formula; symmetry; system; theory; remark; result
K1 O5 Pu1 V1; C2/c, monoclinic; -; r2SCAN+U; -; "Bader partial charge averaged over K sites 0.87 e; Bader partial charge averaged over Pu sites 2.51 e; Bader partial charge averaged over V sites 2.29 e; Bader partial charge averaged over O sites -1.13 e"
Hf2MoO6; P-1; -; HSE06; -; calculated smallest direct gap 1.85 eV
CoPtNi2Cu4; I4mm; -; r2SCAN; -; volume 11.8 Å^3/atom
MgNi3B2; P6422; -; r2SCAN; -; "average Mg vibrational frequency ω_av 245 cm-1; average Ni vibrational frequency ω_av 233 cm-1; average B vibrational frequency ω_av 528 cm-1"
Pt3Zn/Si(100); -; -; r2SCAN; -; γ_int -1.38 J m⁻²
Br6 Mg1 Rb4; R-3c, rhombohedral; -; r2SCAN+rVV10; -; bulk modulus 17 GPa
HfZrSeS5; Pm; -; r2SCAN+D3(BJ); -; "orientationally averaged effective hole mass (harmonic average) 0.676 mₑ; Hill shear modulus 24.28 GPa; VRH Young's modulus 61.19 GPa; ν_VRH 0.260"
La2SiO5; C2/c; -; r2SCAN; -; "C44 44.0 GPa; C55 54.3 GPa; C66 33.2 GPa; C15 2.2 GPa; C25 4.1 GPa; C35 22.7 GPa"
As2 Pd1 Zr6; P-62m, hexagonal; -; r2SCAN; -; "EFG V_zz (As) 0.15 ×10²¹ V/m²; quadrupole asymmetry parameter for arsenic 0.00; size of the As NMR quadrupolar coupling C_Q 1.15 MHz; frequency of the uppermost As NQR line 0.576 MHz"
Rb2LiPuCl6; Fm-3m; -; r2SCAN+rVV10 shifted to the HSE06 gap; -; "refractive index extrapolated to infinite wavelength 1.64; high-frequency relative permittivity 2.69; index of refraction at 589 nm 1.66; Abbe number 55; energy at which direct absorption first reaches 1 per micrometre 4.32 eV; calculated offset of the absorption onset above the band gap 0.61 eV"
Zr2O3 (zirconium sesquioxide); P-4m2, tetragonal; -; r2SCAN; -; bulk modulus 247 GPa
Pna21 ZnSiN2(100) on P-3m1 HfS2(0001); -; -; r2SCAN+rVV10; -; "ideal work of separation 0.45 J m⁻²; shortest interfacial contact distance 1.84 Å; interface dipole potential -0.06 eV"
Ge1 Hf3 O8; P-43m, cubic; native Ge interstitial (Ge_i); r2SCAN with HSE06 band edges; -; "(1-/2-) thermodynamic transition level above the valence band edge 4.19 eV; (1-/2-) thermodynamic transition level below the conduction band edge 1.91 eV"
Cl1 I3 U1; C2/m, monoclinic; -; r2SCAN+rVV10; -; "shortest U–Cl distance 2.49 Å; shortest U–I distance 3.05 Å"
Rb2C3O3N3H; Cmcm, orthorhombic; -; r2SCAN; -; "Rb 4p orbital occupancy per atom 6.0; mean energy of the filled rubidium 4p states measured from the valence band edge -8.76 eV; C 2p orbital occupancy per atom 1.8; mean energy of the filled carbon 2p states measured from the valence band edge -5.97 eV; O 2p orbital occupancy per atom 4.8; mean energy of the filled oxygen 2p states measured from the valence band edge -2.41 eV"
In4 P1 Sb3; R3m, rhombohedral; uniaxial strain ∥ [0001]: -1.5%; LDA; -; N(E) within ~0.2 eV of E_F 0.057 states/eV per atom
Sm(NO3)3·6H2O; P-1, triclinic; -; r2SCAN+rVV10; 4f levels left out; calculated smallest direct gap 3.90 eV
CaAg3Al2; Cmmm; -; r2SCAN; -; "imaginary dielectric function ε_2 (interband only) at 0.5 eV 63; imaginary dielectric function ε_2 (interband only) at 0.75 eV 50; imaginary dielectric function ε_2 (interband only) at 1 eV 36; imaginary dielectric function ε_2 (interband only) at 1.25 eV 22; imaginary dielectric function ε_2 (interband only) at 1.5 eV 12; imaginary dielectric function ε_2 (interband only) at 2 eV 11"
C6H4F4Br2P2; P-1; -; r2SCAN+D3(BJ)-ATM; -; "min. optical phonon freq. at Γ (imag. as negative) 30.77 cm-1; mean high-frequency relative permittivity 2.881; zero-frequency electronic refractive index (directional average) 1.697"
O1 Sr3 Y1; Pm-3m, cubic; -; SevenNet-l3i5 (machine-learned potential); -; min. optical phonon freq. at Γ (imag. as negative) 23.21 cm-1
Ag1 Cu1 Hg1 S4 Sn1; I-4, tetragonal; electrons in the conduction band; HSE06 + spin-orbit coupling; -; "maximum power factor per unit relaxation time (PF/τ) at 300 K 1.3 ×10¹⁰ W/(m K² s); maximum power factor per unit relaxation time (PF/τ) at 600 K 3.5 ×10¹⁰ W/(m K² s); maximum power factor per unit relaxation time (PF/τ) at 900 K 6.5 ×10¹⁰ W/(m K² s)"
Sc3Cu8In; P3m1; -; r2SCAN; -; "imaginary dielectric function ε_2 (interband only) at 3 eV 11; imaginary dielectric function ε_2 (interband only) at 5 eV 7.2"
triclinic K2Mo4O13; -; -; r2SCAN; -; "shortest Mo–O distance 1.69 Å; shortest K–O distance 2.67 Å"
Co3 Cr1 Sc2; P63/mmc, hexagonal; -; r2SCAN; -; "normalized volume derivative of the magnetic moment, (V/M)(dM/dV) 1.54; bulk modulus 107 GPa"
B4 In2 Ir5; Cm, monoclinic; recoil-free γ-ray resonance absorption by iridium-193; r2SCAN; -; mean IS (vs. metallic Ir) -0.15 mm/s
PrPdPb; P-62m; -; r2SCAN; -; "perceptual lightness L* 75; redness (a*) 5; b* -5; C*_ab 7"
Ge1 O4 Rh1; Cmmm, orthorhombic; -; HSE06; -; min. optical phonon freq. at Γ (imag. as negative) 149.3 cm-1
Al4 As1 P1 Sb2; R3m, rhombohedral; -; r2SCAN; -; orientationally averaged effective hole mass (harmonic average) 0.267 mₑ
I5 Li2 Mn1; Cm, monoclinic; -; r2SCAN+U+rVV10; -; "average Bader volume per Li atom 4.3 Å^3; average Bader volume per Mn atom 13.4 Å^3; average Bader volume per I atom 50.1 Å^3"
Cu5 P1 Pd6; Immm, orthorhombic; -; r2SCAN; -; formation enthalpy -0.23 eV atom⁻¹
Ni6 Pt1 V2; C2/m, monoclinic; -; r2SCAN; -; electronic density of states at the Fermi level N(E_F) 0.83 per eV per atom
Co1 Ni4 W3; P4/mmm, tetragonal; -; PET-OMat-S (machine-learned potential); -; "Hill shear modulus 80.06 GPa; VRH Young's modulus 214.6 GPa; C11 378.4 GPa; C12 111.9 GPa; C13 194.5 GPa; C33 261.2 GPa"